Simulation summary

Calculations on CdHg3BeTe5 [R3m] with PBEsol yield a formation energy from the elements of -0.17 eV atom⁻¹. With r2SCAN, we obtain for W3Co2Al [P2/c] (remark: the magnetic order is undecided) a net magnetic moment μ of 0.38 Bohr magnetons per atom. With r2SCAN, we obtain for a magnesium atom occupying a gold lattice site (MgAu) in NbAu2 [P6/mmm] (substitution level 1/18) a near-Fermi-level density of states (DOS, window half-width ≈ 0.4 eV) of 0.428 states/eV per atom. Calculations on Ra2SrPuO6 [P21/c] with r2SCAN yield a ΔE to next VB (same spin) of 0.00 eV. With r2SCAN shifted to the HSE06 gap, we obtain for Sr2NpTiO6 [C2/m] a refractive index extrapolated to infinite wavelength of 2.15, an optical permittivity ε_opt of 4.61, a refractive index at 589 nm of 2.26, a long-wavelength Δn of 0.027, a Δn(589 nm) of 0.039 and a constringence of 9.6. With r2SCAN, we obtain for Co2Cu2Ni [P-1] (P-1 ordering, 50% unlike pairs) a net magnetic moment μ of 0.86 Bohr magnetons per atom. Calculations on a (0 0 1)-oriented surface of Sr2MnO3Cl [P4/nmm] (terminated by Cl over Sr) with r2SCAN yield an isotropic part of the surface stress tensor (positive for tension) of 0.7 N/m. Calculations on Mg2CdZnTe4 [I-42m] with r2SCAN yield a CBM effective mass of 0.16 m_0.